Computed values

Task: estimate the r2SCAN+rVV10 with HSE06 band edges result for a Sn-on-Zr antisite in Se8Sn2Zr3 (C2/m, monoclinic) (site 2a at 0 0 0, in the growth that favours it most) (remark: further charges may be stable).
Answer: defect formation energy ΔHD,q (q = 0, EF = EV) 0.30 eV, defect formation energy ΔHD,q (q = -1, EF = EV) 0.95 eV and defect formation energy ΔHD,q (q = -2, EF = EV) 1.52 eV

Q: What does r2SCAN+rVV10 with HSE06 band edges give for a missing Bi atom in BaBi2Mg2 (P-3m1, trigonal) (in the growth that favours it most) (remark: further charges may be stable)?
A: The defect formation energy ΔHD,q (q = +2, EF = EV) is 1.09 eV, the defect formation energy ΔHD,q (q = +1, EF = EV) is 1.07 eV and the defect formation energy ΔHD,q (q = 0, EF = EV) is 2.19 eV.

Task: estimate the r2SCAN+rVV10 with HSE06 band edges result for an I dopant on a Se site in P6Rb4Se18Th2 (P-1, triclinic) (site 2i at 0.27 0.03 0.98, in the growth that favours it most) (remark: further charges may be stable).
Answer: defect formation energy ΔHD,q (q = +1, EF = EV) 0.14 eV, defect formation energy ΔHD,q (q = 0, EF = EV) 1.36 eV and defect formation energy ΔHD,q (q = -1, EF = EV) 2.58 eV

Q: What does r2SCAN with HSE06 band edges give for an As dopant on a Ge site in Ge5Si11 (Cm, monoclinic) (site 2a at 0.87 0 0.06, in the growth that favours it most)?
A: The defect formation energy ΔHD,q (q = +1, EF = EV) is -0.07 eV and the defect formation energy ΔHD,q (q = 0, EF = EV) is 0.95 eV.

Q: What does r2SCAN with HSE06 band edges give for the H interstitial in Cd7MgO8 (P3m1, trigonal) (in the growth that favours it most)?
A: The defect formation energy ΔHD,q (q = +1, EF = EV) is -1.26 eV.

Task: estimate the r2SCAN with HSE06 band edges result for Sc vacancy in ScAlO3 perovskite (Pnma) (in the growth that favours it most).
Answer: defect formation energy ΔHD,q (q = +2, EF = EV) 3.17 eV, defect formation energy ΔHD,q (q = +1, EF = EV) 3.85 eV, defect formation energy ΔHD,q (q = -2, EF = EV) 7.80 eV and defect formation energy ΔHD,q (q = -3, EF = EV) 10.01 eV

Task: estimate the r2SCAN+rVV10 with HSE06 band edges result for a missing Sn atom in Ba3P4Sn2 (P21/c, monoclinic) (site 4e at 0.35 0.62 0.41, in the growth that favours it most) (remark: further charges may be stable).
Answer: defect formation energy ΔHD,q (q = -3, EF = EV) 5.29 eV and defect formation energy ΔHD,q (q = -4, EF = EV) 6.62 eV

Q: What does r2SCAN with HSE06 band edges give for a N dopant on an As site in As5Co5Ta4 (I-4, tetragonal) (site 8g at 0.09 0.21 0.75, in the growth that favours it most)?
A: The defect formation energy ΔHD,q (q = -4, EF = EV) is 11.74 eV.

Q: What does r2SCAN with HSE06 band edges give for Al on Sn's site in Li2CdSnS4 (Pmn21) (in the growth that favours it most)?
A: The defect formation energy ΔHD,q (q = +1, EF = EV) is 0.26 eV, the defect formation energy ΔHD,q (q = 0, EF = EV) is 1.06 eV and the defect formation energy ΔHD,q (q = -1, EF = EV) is 2.05 eV.

Q: What does r2SCAN with HSE06 band edges give for an O-on-Si antisite in orthorhombic inverse perovskite Ca3OSi (Pnma, orthorhombic) (in the growth that favours it most) (remark: further charges may be stable)?
A: The defect formation energy ΔHD,q (q = +1, EF = EV) is 2.16 eV and the defect formation energy ΔHD,q (q = 0, EF = EV) is 2.55 eV.

Q: What does r2SCAN+rVV10 with HSE06 band edges give for a missing In atom in Al3InSb4 (P-43m, cubic) (in the growth that favours it most)?
A: The defect formation energy ΔHD,q (q = 0, EF = EV) is 2.77 eV, the defect formation energy ΔHD,q (q = -1, EF = EV) is 3.07 eV, the defect formation energy ΔHD,q (q = -2, EF = EV) is 3.70 eV and the defect formation energy ΔHD,q (q = -3, EF = EV) is 4.59 eV.

Q: What does r2SCAN+rVV10 with HSE06 band edges give for Br on Se's site in Rb2Se2 (P-62m) (site 4h at 1/3 2/3 0.2, in the growth that favours it most) (remark: further charges may be stable)?
A: The defect formation energy ΔHD,q (q = +1, EF = EV) is 0.54 eV, the defect formation energy ΔHD,q (q = 0, EF = EV) is 0.51 eV and the defect formation energy ΔHD,q (q = -1, EF = EV) is 1.57 eV.

Task: estimate the r2SCAN with HSE06 band edges result for a Zn-on-Cd antisite in Cd3O4Zn (Pmn21, orthorhombic) (site 4b at 0.25 0.33 0.5, in the growth that favours it most) (remark: Its formation energy is below zero at every Fermi level, so either the crystal takes up this defect in bulk, or a competing phase that would limit it isn't listed).
Answer: defect formation energy ΔHD,q (q = 0, EF = EV) -0.13 eV

Q: What does r2SCAN with HSE06 band edges give for an Al dopant on a Zr site in CaO8V2Zr (I-4m2, tetragonal) (in the growth that favours it most)?
A: The defect formation energy ΔHD,q (q = +2, EF = EV) is 2.89 eV, the defect formation energy ΔHD,q (q = 0, EF = EV) is 3.92 eV and the defect formation energy ΔHD,q (q = -1, EF = EV) is 4.96 eV.

Q: What does r2SCAN with HSE06 band edges give for a Mg dopant on a Li site in orthorhombic AlF6Li3 (site 4a at 0.1 0.05 0, in the growth that favours it most)?
A: The defect formation energy ΔHD,q (q = +1, EF = EV) is -6.44 eV and the defect formation energy ΔHD,q (q = -1, EF = EV) is 11.67 eV.

Q: What does r2SCAN with HSE06 band edges give for Al on Se's site in chalcopyrite CuAlSe2 (I-42d) (in the growth that favours it most)?
A: The defect formation energy ΔHD,q (q = +1, EF = EV) is 3.23 eV, the defect formation energy ΔHD,q (q = 0, EF = EV) is 4.32 eV, the defect formation energy ΔHD,q (q = -1, EF = EV) is 6.16 eV and the defect formation energy ΔHD,q (q = -2, EF = EV) is 8.63 eV.